## SrCeO2Br (Cmc21)
HSE06 results
magnitude of the largest Ce magnetic moment within atomic spheres: 0.92 μ_B

## Sr2InN2 (Cmce, orthorhombic)
HSE06 results
magnitude of the largest N magnetic moment within atomic spheres: 0.15 μ_B

## PtGaF6 (P-1)
HSE06 results
magnitude of the largest Pt magnetic moment within atomic spheres: 0.57 μ_B

## MgMn5Cl12 (C2/m, monoclinic)
HSE06 results
magnitude of the largest Mn magnetic moment within atomic spheres: 4.51 μ_B

## K2MoI4Cl2 (C2/m, monoclinic)
HSE06 results
magnitude of the largest Mo magnetic moment within atomic spheres: 1.41 μ_B

## Eu2BiFeO7 (Imma)
HSE06 results
magnitude of the largest Eu magnetic moment within atomic spheres: 5.91 μ_B
magnitude of the largest Fe magnetic moment within atomic spheres: 4.05 μ_B
magnitude of the largest O magnetic moment within atomic spheres: 0.22 μ_B

## Ba2MgReO6 (Fm-3m, cubic)
HSE06 results
magnitude of the largest Re magnetic moment within atomic spheres: 0.45 μ_B

## VBr4 (P-42m, tetragonal)
HSE06 results
magnitude of the largest V magnetic moment within atomic spheres: 0.97 μ_B

## CaNiSi4O10 (P2, monoclinic)
HSE06 results
magnitude of the largest Ni magnetic moment within atomic spheres: 1.69 μ_B

## Li2CoSi2O6 (Fdd2, orthorhombic)
HSE06 results
magnitude of the largest Co magnetic moment within atomic spheres: 2.51 μ_B

## In2VCl2F2 (C2/m, monoclinic)
HSE06 results
magnitude of the largest V magnetic moment within atomic spheres: 2.21 μ_B

## CuMnBr5 (C2/c, monoclinic)
HSE06 results
magnitude of the largest Mn magnetic moment within atomic spheres: 4.04 μ_B
magnitude of the largest Cu magnetic moment within atomic spheres: 0.56 μ_B
magnitude of the largest Br magnetic moment within atomic spheres: 0.15 μ_B

## Rb2KRuF6 (C2/m)
HSE06 results
magnitude of the largest Ru magnetic moment within atomic spheres: 0.65 μ_B

## K3Na2TeO6 (C2/m, monoclinic)
HSE06 results
magnitude of the largest O magnetic moment within atomic spheres: 0.26 μ_B

## Ca2Cr3O8 (P-1, triclinic)
HSE06 results
magnitude of the largest Cr magnetic moment within atomic spheres: 1.72 μ_B

## Cs2Mn3InF12 (R-3m, rhombohedral)
HSE06 results
magnitude of the largest Mn magnetic moment within atomic spheres: 3.95 μ_B